- W₄Cr₅ (I4/mmm): DFT (r2SCAN) unit cell volume 254.0 Å³, number of atoms in the cell 18
- Mg3Sb2 (P-3m1): revPBE unit cell volume 136.4 Å³, number of atoms in the cell 5, volume per atom 27.28 Å³
- TaReSn2S8 (Pmm2): r²SCAN+rVV10 unit cell volume 252.0 Å³, number of formula units Z 1, volume per atom 21.00 Å³
- SrAl2HfO6 (R32): DFT (PBEsol) cell volume V (hexagonal axes) 306.4 Å³, number of atoms in the cell 30